Calculations on tetragonal SrAgSeF (#129) (at a temperature of 300 K) with DFT-r2SCAN yield a median vg of heat-carrying phonons along the direction of lowest κ of 2.1 km/s and a median heat-carrier lifetime in the least thermally conductive direction of 9.1 ps.

With r2SCAN+rVV10, we obtain for monoclinic MgSiS3 (#11) (at a temperature of 300 K) a median vg of heat-carrying phonons along the direction of lowest κ of 1.7 km/s and a median heat-carrier lifetime in the least thermally conductive direction of 23 ps.

Calculations on Han purple (BaCuSi2O6) (#142) (at a temperature of 600 K) with DFT-r2SCAN yield a median vg of heat-carrying phonons along the direction of lowest κ of 1.7 km/s and a median heat-carrier lifetime in the least thermally conductive direction of 2.0 ps.

Calculations on orthorhombic Pt2GaCrO8 (#65) (at a temperature of 600 K) with DFT-r2SCAN yield a median group velocity of heat-carrying phonons along the direction of highest thermal conductivity of 3.2 km/s and a κ-weighted median phonon lifetime for transport along the most conductive direction of 7.7 ps.

Calculations on triclinic FeV(PO4)2F2 (#2) (at a temperature of 600 K) with r2SCAN+U yield a median group velocity of heat-carrying phonons along the direction of highest thermal conductivity of 2.9 km/s and a κ-weighted median phonon lifetime for transport along the most conductive direction of 2.4 ps.

Calculations on orthorhombic KLi2As (#59) (at a temperature of 300 K) with DFT-r2SCAN yield a median vg of heat-carrying phonons along the direction of lowest κ of 1.5 km/s and a median heat-carrier lifetime in the least thermally conductive direction of 7.1 ps.

With DFT-r2SCAN, we obtain for monoclinic Y2TeO6 (#14) (at a temperature of 300 K) a median vg of heat-carrying phonons along the direction of lowest κ of 2.1 km/s and a median heat-carrier lifetime in the least thermally conductive direction of 8.3 ps.

With DFT-r2SCAN, we obtain for BiAlO3 (Pcca) (at 600 K) a median group velocity of heat-carrying phonons along the direction of highest thermal conductivity of 2.0 km/s and a κ-weighted median phonon lifetime for transport along the most conductive direction of 2.7 ps.

With DFT-r2SCAN, we obtain for trigonal Mg2SiO4 (#164) (at a temperature of 300 K) a median group velocity of heat-carrying phonons along the direction of highest thermal conductivity of 4.0 km/s and a κ-weighted median phonon lifetime for transport along the most conductive direction of 3.9 ps.

With r2SCAN+rVV10, we obtain for Hf2ZrS6 (C2/m) (at 300 K) a median group velocity of heat-carrying phonons along the direction of highest thermal conductivity of 3.1 km/s and a κ-weighted median phonon lifetime for transport along the most conductive direction of 58 ps.

With r2SCAN+rVV10, we obtain for tetragonal SeO2 (#135) (at a temperature of 300 K) a median group velocity of heat-carrying phonons along the direction of highest thermal conductivity of 2.5 km/s and a κ-weighted median phonon lifetime for transport along the most conductive direction of 2.1 ps.

With r2SCAN+U+rVV10, we obtain for monoclinic CoMn5O12 (#12) (at a temperature of 600 K) a median group velocity of heat-carrying phonons along the direction of highest thermal conductivity of 4.4 km/s and a κ-weighted median phonon lifetime for transport along the most conductive direction of 5.2 ps.

Calculations on AgIn3P2Se2 (P-4m2) (at 300 K) with r2SCAN+rVV10 yield a median group velocity of heat-carrying phonons along the direction of highest thermal conductivity of 1.1 km/s and a κ-weighted median phonon lifetime for transport along the most conductive direction of 7.9 ps.

Calculations on monoclinic CuPdTeO6 (#15) (at a temperature of 300 K) with DFT-r2SCAN yield a median vg of heat-carrying phonons along the direction of lowest κ of 1.6 km/s and a median heat-carrier lifetime in the least thermally conductive direction of 14 ps.

Calculations on monoclinic CrPS4 (#12) (at a temperature of 600 K) with r2SCAN+rVV10 yield a median group velocity of heat-carrying phonons along the direction of highest thermal conductivity of 2.9 km/s and a κ-weighted median phonon lifetime for transport along the most conductive direction of 11 ps.

With DFT-r2SCAN, we obtain for rhombohedral CdGa4As4Se (#160) (at a temperature of 300 K) a median group velocity of heat-carrying phonons along the direction of highest thermal conductivity of 1.6 km/s and a κ-weighted median phonon lifetime for transport along the most conductive direction of 25 ps.

Calculations on hexagonal WMo3Se2S6 (#187) (at a temperature of 300 K) with r2SCAN+rVV10 yield a median vg of heat-carrying phonons along the direction of lowest κ of 1.5 km/s and a median heat-carrier lifetime in the least thermally conductive direction of 82 ps.

Calculations on orthorhombic Hg2GeO4 (#70) (at a temperature of 300 K) with r2SCAN+rVV10 yield a median group velocity of heat-carrying phonons along the direction of highest thermal conductivity of 1.7 km/s and a κ-weighted median phonon lifetime for transport along the most conductive direction of 9.2 ps.

Calculations on rhombohedral ScSiSe3 (#148) (at a temperature of 300 K) with r2SCAN+rVV10 yield a median vg of heat-carrying phonons along the direction of lowest κ of 1.5 km/s and a median heat-carrier lifetime in the least thermally conductive direction of 54 ps.

With r2SCAN+U+rVV10, we obtain for rhombohedral NiBr2 (#166) (at a temperature of 600 K) a median vg of heat-carrying phonons along the direction of lowest κ of 1.2 km/s and a median heat-carrier lifetime in the least thermally conductive direction of 13 ps.

Calculations on monoclinic BaAgAuSnSe4 (#5) (at a temperature of 300 K) with r2SCAN+rVV10 yield a median vg of heat-carrying phonons along the direction of lowest κ of 0.85 km/s and a median heat-carrier lifetime in the least thermally conductive direction of 10 ps.

Calculations on monoclinic AsP3 (#6) (at a temperature of 300 K) with r2SCAN+rVV10 yield a median vg of heat-carrying phonons along the direction of lowest κ of 1.2 km/s and a median heat-carrier lifetime in the least thermally conductive direction of 6.6 ps.

With r2SCAN+rVV10, we obtain for orthorhombic CsTbCdSe3 (#63) (at a temperature of 300 K) a median vg of heat-carrying phonons along the direction of lowest κ of 0.79 km/s and a median heat-carrier lifetime in the least thermally conductive direction of 13 ps.

Calculations on YOS (Cmce) (at 300 K) with DFT-r2SCAN yield a median group velocity of heat-carrying phonons along the direction of highest thermal conductivity of 2.8 km/s and a κ-weighted median phonon lifetime for transport along the most conductive direction of 2.6 ps.